First-principles data

Compound	Symmetry	Functional	Wire-grid extinction ratio at 365 nm [dB]	Wire-grid transmittance at 365 nm [%]
Mn3 O6 Te1	R-3, No. 148	Meep, on r²SCAN+U with the gap of HSE06	0.5	95
Al2 Ca1 Si2	P-3m1, No. 164	Meep, on r²SCAN	44.4	62
K2NiF4-type Ba2RuO4	I4/mmm	Meep, on r²SCAN	8.3	76